Computed values

With GGA-PBEsol, we obtain for tetragonal CaCoFeGe2 (I-4m2) a unit-cell volume of 158.2 Å³, a number of formula units Z of 2 and a volume per atom of 15.82 Å³.
With SCAN+rVV10, we obtain for tetragonal AgZn2InO4 (I-42m) a unit-cell volume of 218.0 Å³ and a number of atoms in the cell of 16.
Calculations on tetragonal LaHfIr2 (P4/mmm) with r2SCAN meta-GGA yield a unit-cell volume of 79.47 Å³ and a number of formula units Z of 1.
With r2SCAN meta-GGA, we obtain for orthorhombic Sc2Ni3 (Immm) a unit-cell volume of 148.9 Å³ and a number of formula units Z of 2.